First-principles data

compound	symmetry	theory	result
La2TiRh4As3 (lanthanum titanium rhodium arsenide)	P-4m2	r2SCAN	unscreened plasma energy of free electrons 1.93 eV; least unscreened plasma energy over polarisations 1.84 eV; lowest plasmon 15.05 eV; sunlight absorbed by an opaque piece 52 %; daylight through a 10 nm film 26 %; width of hyperbolic range 0.00 eV
intermetallic Sc3Au2Hg3	P-62m	r2SCAN	unscreened plasma energy of free electrons 4.74 eV; least unscreened plasma energy over polarisations 3.79 eV; lowest plasmon 5.29 eV; plasmonic quality −ε1/ε2 at 633 nm 0.22; sunlight absorbed by an opaque piece 38 %; daylight through a 10 nm film 30 %
Zr4C2SbSe	P-6m2	r2SCAN	unscreened plasma energy of free electrons 3.82 eV; least unscreened plasma energy over polarisations 2.29 eV; lowest plasmon 18.98 eV; plasmonic quality −ε1/ε2 at 633 nm 0.04; sunlight absorbed by an opaque piece 46 %; daylight through a 10 nm film 33 %
intermetallic Sr2Pd2Cu	C2/c	r2SCAN	unscreened plasma energy of free electrons 3.44 eV; least unscreened plasma energy over polarisations 3.12 eV; lowest plasmon 7.10 eV; plasmonic quality −ε1/ε2 at 633 nm 0.17; sunlight absorbed by an opaque piece 47 %; daylight through a 10 nm film 39 %
intermetallic Sc3AgGa12	P4/mmm	r2SCAN	unscreened plasma energy of free electrons 5.40 eV; least unscreened plasma energy over polarisations 4.32 eV; lowest plasmon 14.35 eV; plasmonic quality −ε1/ε2 at 633 nm 0.56; sunlight absorbed by an opaque piece 26 %; daylight through a 10 nm film 11 %
Mg2RuGe2 (magnesium ruthenium germanide)	C2/m	r2SCAN	unscreened plasma energy of free electrons 3.46 eV; least unscreened plasma energy over polarisations 2.94 eV; lowest plasmon 16.76 eV; sunlight absorbed by an opaque piece 47 %; daylight through a 10 nm film 30 %; width of hyperbolic range 0.00 eV
Zr2B	C2/m	r2SCAN	unscreened plasma energy of free electrons 2.42 eV; least unscreened plasma energy over polarisations 1.79 eV; lowest plasmon 17.92 eV; plasmonic quality −ε1/ε2 at 633 nm 0.15; sunlight absorbed by an opaque piece 41 %; daylight through a 10 nm film 22 %
Ti5Si2P2	Cmce	r2SCAN	unscreened plasma energy of free electrons 2.02 eV; least unscreened plasma energy over polarisations 1.73 eV; lowest plasmon 19.37 eV; sunlight absorbed by an opaque piece 46 %; daylight through a 10 nm film 31 %; width of hyperbolic range 0.00 eV
CaCu2Ge (calcium copper germanide)	P6_3/mmc	r2SCAN	unscreened plasma energy of free electrons 5.20 eV; least unscreened plasma energy over polarisations 3.28 eV; lowest plasmon 12.90 eV; plasmonic quality −ε1/ε2 at 633 nm 0.47; sunlight absorbed by an opaque piece 43 %; daylight through a 10 nm film 41 %
intermetallic BaLa2Mg3	P4/mmm	r2SCAN	unscreened plasma energy of free electrons 2.83 eV; least unscreened plasma energy over polarisations 2.60 eV; lowest plasmon 9.71 eV; plasmonic quality −ε1/ε2 at 633 nm 0.34; sunlight absorbed by an opaque piece 41 %; daylight through a 10 nm film 31 %
intermetallic Ca2Zn4InGa3	P-4m2	r2SCAN	unscreened plasma energy of free electrons 6.05 eV; least unscreened plasma energy over polarisations 5.54 eV; lowest plasmon 12.71 eV; sunlight absorbed by an opaque piece 37 %; daylight through a 10 nm film 21 %; width of hyperbolic range 0.00 eV
intermetallic TiNb2Ir5	Pbam	r2SCAN	unscreened plasma energy of free electrons 3.42 eV; least unscreened plasma energy over polarisations 2.80 eV; lowest plasmon 13.68 eV; sunlight absorbed by an opaque piece 40 %; daylight through a 10 nm film 13 %; width of hyperbolic range 0.00 eV
intermetallic CaScPt2Zn2	P-3m1	r2SCAN	unscreened plasma energy of free electrons 5.25 eV; least unscreened plasma energy over polarisations 3.83 eV; lowest plasmon 11.72 eV; plasmonic quality −ε1/ε2 at 633 nm 0.48; sunlight absorbed by an opaque piece 39 %
intermetallic Ca3Mg2In4	C2/m	r2SCAN	unscreened plasma energy of free electrons 3.04 eV; least unscreened plasma energy over polarisations 2.77 eV; lowest plasmon 11.23 eV; plasmonic quality −ε1/ε2 at 633 nm 0.39; sunlight absorbed by an opaque piece 38 %; daylight through a 10 nm film 23 %
HfZr3Sb2 (hafnium zirconium antimonide)	P-4m2	r2SCAN	unscreened plasma energy of free electrons 3.69 eV; least unscreened plasma energy over polarisations 2.36 eV; lowest plasmon 17.36 eV; sunlight absorbed by an opaque piece 45 %; daylight through a 10 nm film 24 %; width of hyperbolic range 0.00 eV
YNiBC	P4/nmm	r2SCAN	unscreened plasma energy of free electrons 3.36 eV; least unscreened plasma energy over polarisations 3.17 eV; sunlight absorbed by an opaque piece 51 %; daylight through a 10 nm film 27 %; width of hyperbolic range 0.00 eV
RbIBr3	Pmmn	r2SCAN+rVV10	unscreened plasma energy of free electrons 3.18 eV; least unscreened plasma energy over polarisations 0.04 eV; lowest plasmon 3.46 eV; interband onset 6.97 eV; width of clear window above plasmon 3.51 eV; sunlight absorbed by an opaque piece 56 %
intermetallic CaLaIr2Zn	Imm2	r2SCAN	unscreened plasma energy of free electrons 3.37 eV; least unscreened plasma energy over polarisations 2.98 eV; lowest plasmon 12.18 eV; sunlight absorbed by an opaque piece 49 %; daylight through a 10 nm film 30 %; width of hyperbolic range 0.00 eV
intermetallic CaLaSn	P4/nmm	r2SCAN	unscreened plasma energy of free electrons 1.71 eV; least unscreened plasma energy over polarisations 1.62 eV; lowest plasmon 11.96 eV; sunlight absorbed by an opaque piece 56 %; daylight through a 10 nm film 29 %; width of hyperbolic range 0.00 eV
intermetallic ZrPtAuIn	F-43m	r2SCAN	unscreened plasma energy of free electrons 5.26 eV; lowest plasmon 12.74 eV; plasmonic quality −ε1/ε2 at 633 nm 0.07; sunlight absorbed by an opaque piece 43 %; daylight through a 10 nm film 29 %; mean interband ε2 from 800 to 2500 nm 29
NbRhGe (niobium rhodium germanide)	P-6m2	r2SCAN	unscreened plasma energy of free electrons 3.15 eV; least unscreened plasma energy over polarisations 2.61 eV; lowest plasmon 21.43 eV; sunlight absorbed by an opaque piece 43 %; daylight through a 10 nm film 12 %; width of hyperbolic range 0.00 eV
Mg4Rh2GaSi (magnesium rhodium gallium silicide)	P-6m2	r2SCAN	unscreened plasma energy of free electrons 5.47 eV; least unscreened plasma energy over polarisations 2.22 eV; lowest plasmon 14.61 eV; plasmonic quality −ε1/ε2 at 633 nm 0.03; sunlight absorbed by an opaque piece 42 %; daylight through a 10 nm film 31 %
intermetallic Cu2AgZn	Pmmn	r2SCAN	unscreened plasma energy of free electrons 8.46 eV; least unscreened plasma energy over polarisations 7.86 eV; plasmonic quality −ε1/ε2 at 633 nm 3.2; sunlight absorbed by an opaque piece 17 %; daylight through a 10 nm film 41 %; width of hyperbolic range 0.00 eV
intermetallic Ca4In2Sn5	P2/m	r2SCAN	unscreened plasma energy of free electrons 4.63 eV; least unscreened plasma energy over polarisations 2.72 eV; lowest plasmon 12.65 eV; plasmonic quality −ε1/ε2 at 633 nm 0.67; sunlight absorbed by an opaque piece 28 %; daylight through a 10 nm film 24 %